[r²SCAN] Na2Mo2O11Se2 (C2/c) (remark: without LO-TO splitting): ω_max(Γ) = 974 cm⁻¹